band alignment (HSE06, as a correction to r2SCAN+rVV10) predicts that the manganese bismuth selenide (001) surface (C2/m) has a lowest carrier injection barrier from GaAs calculated with the HSE06 hybrid functional of -0.15 eV, a VBO for holes coming from GaAs (HSE06, most stable face) of -0.15 eV and a HSE06 conduction band offset relative to GaAs for the most stable surface of 0.16 eV.